## Te₂SO₇ (#31)
r2SCAN+rVV10 results
non-polar reference's energy above the crystal: 140 meV/atom

## Ti₂VRuN₄ (#187)
PET-OMat-S (machine-learned potential) results
volume: 9.6 Å³ per atom